compound  symmetry  method  remark  ΔH_mix relative to Bi2S2Te (R3m) and Sb2S2Te (R3m) [meV per atom]
BiSbS2Te  Cm  GAM  doubtful: it includes the strain energy of another functional's geometry  -1.455